First-principles data

Compound & Space group & Case & Method & Remark & Result \\
\hline
cubic SrAu2 & Fd-3m, no. 227 & in the SrPd2 lattice & r2SCAN & - & electronic density of states near the Fermi level (within about 0.2 eV) 0.576 states/eV per atom; direction-averaged Drude plasma frequency 4.334 eV; mean ρ_0 × λ over crystal directions 14.99 10⁻¹⁶ Ω m² \\
tetragonal Y4Pd3Pt & P4/mmm, no. 123 & - & HSE06 & - & electronic density of states near the Fermi level (within about 0.2 eV) 0.397 states/eV per atom \\
orthorhombic VMo & Cmmm, no. 65 & - & LDA & - & electronic density of states near the Fermi level (within about 0.2 eV) 0.807 states/eV per atom; mean magnitude of the group velocity on the Fermi surface 5.606 10⁵ m/s \\
Gd2BiO2 & I4/mmm & -2% biaxial strain in the (001) plane & SCAN+rVV10 & - & electronic density of states near the Fermi level (within about 0.2 eV) 0.115 states/eV per atom; spin polarization ratio near the Fermi energy -3.05 %; largest local spin magnetic moment μ_spin 6.838 μB \\
tetragonal TiNbCoAl5 & P4/mmm, no. 123 & - & vdW-DF-C09 & - & electronic density of states near the Fermi level (within about 0.2 eV) 0.655 states/eV per atom \\
cubic Y2AuMg & Fm-3m, no. 225 & - & PBEsol & - & electronic density of states near the Fermi level (within about 0.2 eV) 0.858 states/eV per atom; mean magnitude of the group velocity on the Fermi surface 3.297 10⁵ m/s; Hill shear modulus 25.98 GPa; polycrystalline Young's modulus (Hill) 69.09 GPa; elastic modulus C11 90.66 GPa; elastic modulus C12 56.25 GPa \\
rhombohedral ordered Sc2Cd0.5Zn0.5Cu & R-3m, no. 166 & -1.5% (0001) biaxial strain & r2SCAN & - & electronic density of states near the Fermi level (within about 0.2 eV) 0.708 states/eV per atom; strain-induced change in total energy 4.822 meV atom⁻¹; mean biaxial stress (tension positive) -2.863 GPa \\
SnPtGe & F-43m & (110) surface, 4.4 Å film & WC & - & electronic density of states near the Fermi level (within about 0.2 eV) 0.450 states/eV per atom \\
orthorhombic SrMgAu & Pnma, no. 62 & (010) face, 4.5 Å thick film & PBEsol & - & electronic density of states near the Fermi level (within about 0.2 eV) 0.607 states/eV per atom \\
Au2PdCuIn2 & P-4m2 & - & HSE06 & - & electronic density of states near the Fermi level (within about 0.2 eV) 0.297 states/eV per atom; elastic modulus C11 80.67 GPa; elastic modulus C12 93.75 GPa; elastic modulus C13 91.19 GPa; elastic modulus C33 115.7 GPa; elastic modulus C44 30.64 GPa \\
γ-titanium monoaluminide & - & -3% strain along the [001] axis, no transverse cell relaxation & BEEF-vdW & - & electronic density of states near the Fermi level (within about 0.2 eV) 0.904 states/eV per atom; mean magnitude of the group velocity on the Fermi surface 3.651 10⁵ m/s; strain-induced change in total energy 8.330 meV atom⁻¹; σ_uniaxial (tensile > 0) -5.097 GPa \\
MgLaAu2Zn2 & P-3m1 & - & rSCAN & - & electronic density of states near the Fermi level (within about 0.2 eV) 0.565 states/eV per atom \\
orthorhombic Y2IrSi & Amm2, no. 38 & - & mBEEF & - & electronic density of states near the Fermi level (within about 0.2 eV) 0.646 states/eV per atom; mean magnitude of the group velocity on the Fermi surface 3.266 10⁵ m/s \\
tetragonal Sc2Sb & P4/nmm, no. 129 & (101) face, 3.7 Å thick film & r2SCAN+SOC & - & electronic density of states near the Fermi level (within about 0.2 eV) 1.739 states/eV per atom \\
monoclinic NiAl7 & C2/m, no. 12 & - & HSE06 & - & electronic density of states near the Fermi level (within about 0.2 eV) 0.292 states/eV per atom \\
Au2SnInSb & P3m1 & - & r2SCAN+SOC & - & electronic density of states near the Fermi level (within about 0.2 eV) 0.430 states/eV per atom \\
tetragonal BaZrP2 & P4/nmm, no. 129 & - & r2SCAN & - & electronic density of states near the Fermi level (within about 0.2 eV) 0.082 states/eV per atom \\
Sr2Ga3Al4Si & P-4m2 & - & mBEEF & - & electronic density of states near the Fermi level (within about 0.2 eV) 0.206 states/eV per atom \\
Y3CdAl3Ge2 & P-62m & - & HSE03 & - & electronic density of states near the Fermi level (within about 0.2 eV) 0.300 states/eV per atom \\
monoclinic Y2Cd3Si2 & C2/m, no. 12 & in the Y2Al3Si2 lattice & LDA & - & electronic density of states near the Fermi level (within about 0.2 eV) 0.465 states/eV per atom \\
L12 Au3Cu & - & +2% (111) biaxial strain & optB88-vdW & doubtful & electronic density of states near the Fermi level (within about 0.2 eV) 0.302 states/eV per atom; mean magnitude of the group velocity on the Fermi surface 9.001 10⁵ m/s \\
tetragonal TiWMn & I4mm, no. 107 & - & HSE06 & - & electronic density of states near the Fermi level (within about 0.2 eV) 0.274 states/eV per atom; mean magnitude of the group velocity on the Fermi surface 7.216 10⁵ m/s \\
hexagonal Pd2Si3 & P63/mmc, no. 194 & - & OFR2 & - & electronic density of states near the Fermi level (within about 0.2 eV) 0.268 states/eV per atom \\
tetragonal Y2Sc2CAs2 & I4/mmm, no. 139 & in the Y2Sc2CSb2 lattice & r2SCAN & - & electronic density of states near the Fermi level (within about 0.2 eV) 0.963 states/eV per atom \\
hexagonal Ni7Sn & P-6m2, no. 187 & -3.6% biaxial strain in (0001), no Poisson relaxation & SCAN+rVV10 & - & electronic density of states near the Fermi level (within about 0.2 eV) 0.937 states/eV per atom; spin polarization ratio near the Fermi energy -58.74 %; largest local spin magnetic moment μ_spin 0.737 μB \\
Mo2TiSi3 & Amm2 & +1.5% uniaxial strain along [010] & PBEsol & - & electronic density of states near the Fermi level (within about 0.2 eV) 0.171 states/eV per atom; strain-induced change in total energy 3.060 meV atom⁻¹; σ_uniaxial (tensile > 0) 4.550 GPa \\
rhombohedral TaV2N3 & R32, no. 155 & - & PBEsol & - & electronic density of states near the Fermi level (within about 0.2 eV) 0.117 states/eV per atom; Hill shear modulus 253.9 GPa; polycrystalline Young's modulus (Hill) 615.2 GPa; elastic modulus C11 640.7 GPa; elastic modulus C12 216.7 GPa; elastic modulus C13 149.0 GPa \\
CaIn4Sb2 & R-3m & - & LDA & - & electronic density of states near the Fermi level (within about 0.2 eV) 0.584 states/eV per atom \\
trigonal HfZrVSe6 & P312, no. 149 & - & r2SCAN+rVV10 & - & electronic density of states near the Fermi level (within about 0.2 eV) 0.377 states/eV per atom; spin polarization ratio near the Fermi energy 74.24 %; largest local spin magnetic moment μ_spin 1.509 μB \\
hexagonal HfTiAsB & P63mc, no. 186 & in the HfTiAsP lattice & LDA (VWN) & - & electronic density of states near the Fermi level (within about 0.2 eV) 0.422 states/eV per atom \\
tetragonal Sr3Zn & P4/mmm, no. 123 & +3% biaxial strain in (001), no Poisson relaxation & vdW-DF2 & - & electronic density of states near the Fermi level (within about 0.2 eV) 1.029 states/eV per atom; mean magnitude of the group velocity on the Fermi surface 3.106 10⁵ m/s; strain-induced change in total energy 7.824 meV atom⁻¹; mean biaxial stress (tension positive) 0.946 GPa \\
monoclinic CoNiAl2 & Cm, no. 8 & in the PtNiAl2 lattice & PBEsol & - & electronic density of states near the Fermi level (within about 0.2 eV) 0.788 states/eV per atom; mean magnitude of the group velocity on the Fermi surface 2.652 10⁵ m/s; spin polarization ratio near the Fermi energy -26.19 %; largest local spin magnetic moment μ_spin 0.486 μB; direction-averaged Drude plasma frequency 3.939 eV; mean ρ_0 × λ over crystal directions 11.79 10⁻¹⁶ Ω m² \\